Calculated properties

Compound & Symmetry & System & Theory & Remark & Result \\
\hline
KLiZrCl$_6$ & #163 & - & r²SCAN+rVV10 & - & energy separation ΔE to the next valence band 0.00 eV \\
LiTa$_3$O$_8$ & #15 & Ti substitutional on Ta, Wyckoff site 8f, x = 0.24, y = 0.09, z = 0.75 & r²SCAN with HSE06 band edges & - & emission FWHM at room temperature for electron capture in charge state 0 0.67 eV \\
BaSnTe$_2$ & #166 & - & DFT (LDA) & - & formation enthalpy -1.04 eV/atom \\
Zr$_4$Rh$_2$N & #227 & - & DFT-r2SCAN & - & ε$_2$^inter(3 eV) 17; ε$_2$^inter(5 eV) 8.5 \\
TiNb$_2$Al$_2$ & #127 & - & MACE-MPA-0 (machine-learned potential) & - & atomic volume 17.1 Å³/atom \\
Li$_3$Sc$_2$TiS$_6$ & #12 & - & r²SCAN shifted to the HSE06 gap & - & n$_∞$ 2.48; high-frequency dielectric constant 6.15; real part of the complex refractive index at 589 nm 2.63; zero-frequency electronic birefringence Δn(0) 0.221; birefringence at a wavelength of 589 nm 0.333; direct absorption onset at α = 1 μm⁻¹ 1.77 eV \\
AgZnInSe$_3$ & #8 & CB electrons & r²SCAN + spin-orbit coupling & The undoped crystal's own electrons and holes change the coefficient by 10 μV/K or more up to 10¹⁸ per cm³ at 600 K and up to 10¹⁸ at 900 K, and the second set's often at heavier doping and lower temperature too. Those values hang on the gap, and on giving electrons and holes the same relaxation time. r2SCAN usually makes a gap too narrow. HSE06 gives these bands a gap of 0.93 eV & (PF/τ)_max (300 K) 1.1 ×10¹⁰ W/(m K² s); (PF/τ)_max (600 K) 3.0 ×10¹⁰ W/(m K² s); (PF/τ)_max (900 K) 5.5 ×10¹⁰ W/(m K² s) \\
AuAgIn$_4$ & #10 & constrained to the AuAgSn$_4$ lattice & DFT-PBEsol & - & lowest optical phonon frequency at Γ (imaginary shown as negative) 48.29 cm^-1 \\